HSE06 gives the N_{i} defect in Hf2N2Se (space group P63/mmc) an E(+1/-1) - E_VBM of 0.47 eV, an E_CBM - E(+1/-1) of 1.00 eV, an E(-1/-3) - E_VBM of 1.17 eV and an E_CBM - E(-1/-3) of 0.30 eV.
r2SCAN gives magnesium orthogermanate (Mg2GeO4) (space group Fd-3m) ([001] axis strained uniaxially by +2.4%) a lowest q = 0 optical phonon frequency ν_opt (minus sign if imaginary) of 194.5 cm⁻¹, an orientation-averaged phonon thermal conductivity at room temperature of 30.07 W/m-K, a phonon thermal conductivity perpendicular to the c-axis at room temperature of 30.78 W/m-K, a lattice thermal conductivity in the c direction at room temperature of 28.67 W/m-K and an orientation-averaged phonon thermal conductivity at room temperature for isotopically pure material of 31.25 W/m-K.
r2SCAN gives the (311) TcMn2Os surface (space group P4/mmm) a work function φ of 4.2 eV.
r2SCAN predicts that RbAlSiO4 (space group P63) has a 4p-projected electron count per Rb site in the occupied bands of 5.9, a normalized first moment of the occupied Rb 4p projected density of states about the VBM of -8.62 eV, a 3p-projected electron count per Al site in the occupied bands of 0.7, a normalized first moment of the occupied Al 3p projected density of states about the VBM of -3.69 eV, a 3p-projected electron count per Si site in the occupied bands of 0.9 and a normalized first moment of the occupied Si 3p projected density of states about the VBM of -4.01 eV.
r2SCAN gives Pd2Ge (space group I4/mmm) a N(E_F) of 0.29 per eV per atom.
PBEsol gives ordered Sn0.125Si0.875 (space group R3) a volume per atom of 19 Å^3/atom.
r2SCAN gives Na3Mg2RhO6 (space group C2/m) a mean net atomic charge of Na from Bader analysis of 0.86 e, a mean net atomic charge of Mg from Bader analysis of 1.74 e, a mean net atomic charge of Rh from Bader analysis of 1.76 e and a mean net atomic charge of O from Bader analysis of -1.31 e.
r2SCAN gives CaNiIO6 (space group P312) a density-of-states mass of conduction electrons of 2.8 m_0, a N_c at room temperature of 1.2e+20 cm^-3, an energy offset of the next same-spin conduction band of 0.08 eV, an opposite-spin CB edge relative to the overall CB minimum of 1.00 eV, an effective mass (holes) of 4.5 m_0 and a valence-band density-of-states effective mass of 3.7 m_0.